Simulation summary

r²SCAN run on CePu2H8 [Immm] finished: ΔE_hull = 2 meV per atom, cohesive energy (E_coh) = 3.27 eV/atom, density of states at the Fermi energy = 0.26 per eV per atom, bare electronic specific heat coefficient γ = 6.8 mJ/(mol K²), density ρ = 9.02 g cm⁻³, E_form (SOC) = -0.596 eV/atom
r²SCAN run on Al8Fe9Hf2 [R-3m] finished: ΔE_hull = 0.0 meV per atom, cohesive energy (E_coh) = 4.72 eV/atom, density of states at the Fermi energy = 0.36 per eV per atom, bare electronic specific heat coefficient γ = 16.0 mJ/(mol K²), density ρ = 6.77 g cm⁻³, E_form (SOC) = -0.327 eV/atom
r²SCAN run on Al5ZnTi4 [P4/m] finished: ΔE_hull = 7 meV per atom, cohesive energy (E_coh) = 4.25 eV/atom, density of states at the Fermi energy = 0.53 per eV per atom, bare electronic specific heat coefficient γ = 12.4 mJ/(mol K²), density ρ = 4.13 g cm⁻³
r²SCAN run on CoSc2Si3 [Cm] finished: ΔE_hull = 121 meV per atom, cohesive energy (E_coh) = 5.12 eV/atom, density of states at the Fermi energy = 0.55 per eV per atom, bare electronic specific heat coefficient γ = 7.74 mJ/(mol K²), density ρ = 4.23 g cm⁻³
r²SCAN run on SnGaV4C2 [P-6m2] finished: ΔE_hull = 46 meV per atom, cohesive energy (E_coh) = 5.46 eV/atom, density of states at the Fermi energy = 0.59 per eV per atom, bare electronic specific heat coefficient γ = 11.12 mJ/(mol K²), density ρ = 6.88 g cm⁻³, E_form (SOC) = -0.462 eV/atom
r²SCAN run on LaNiRu2Ga4 [R-3m] finished: ΔE_hull = 79 meV per atom, cohesive energy (E_coh) = 4.52 eV/atom, density of states at the Fermi energy = 0.56 per eV per atom, bare electronic specific heat coefficient γ = 10.48 mJ/(mol K²), density ρ = 8.33 g cm⁻³
r²SCAN run on SnAg5Mg6 [Immm] finished: ΔE_hull = 28 meV per atom, cohesive energy (E_coh) = 2.50 eV/atom, density of states at the Fermi energy = 0.26 per eV per atom, bare electronic specific heat coefficient γ = 7.2 mJ/(mol K²), density ρ = 5.91 g cm⁻³, E_form (SOC) = -0.183 eV/atom
r²SCAN+rVV10 run on Ni2AsSe3 [P-3m1] finished: ΔE_hull = 76 meV per atom, cohesive energy (E_coh) = 3.76 eV/atom, density of states at the Fermi energy = 0.49 per eV per atom, bare electronic specific heat coefficient γ = 7.02 mJ/(mol K²), density ρ = 6.82 g cm⁻³
r²SCAN run on AuYLaSi3 [Fmmm] finished: ΔE_hull = 8 meV per atom, cohesive energy (E_coh) = 5.11 eV/atom, density of states at the Fermi energy = 0.31 per eV per atom, bare electronic specific heat coefficient γ = 4.38 mJ/(mol K²), density ρ = 6.65 g cm⁻³, E_form (SOC) = -0.886 eV/atom
r²SCAN run on Al3Fe3Mn2 [Immm] finished: ΔE_hull = 63 meV per atom, cohesive energy (E_coh) = 4.10 eV/atom, density of states at the Fermi energy = 0.48 per eV per atom, bare electronic specific heat coefficient γ = 9.12 mJ/(mol K²), density ρ = 5.66 g cm⁻³
r²SCAN run on ZrInRa2O6 [Fm-3m] finished: ΔE_hull = 54 meV per atom, cohesive energy (E_coh) = 5.55 eV/atom, density of states at the Fermi energy = 0.64 per eV per atom, bare electronic specific heat coefficient γ = 15.2 mJ/(mol K²), density ρ = 8.04 g cm⁻³, E_form (SOC) = -2.737 eV/atom
r²SCAN run on FeMnB2 [Pmn21] finished: ΔE_hull = 22 meV per atom, cohesive energy (E_coh) = 5.43 eV/atom, density of states at the Fermi energy = 0.42 per eV per atom, bare electronic specific heat coefficient γ = 3.92 mJ/(mol K²), density ρ = 6.67 g cm⁻³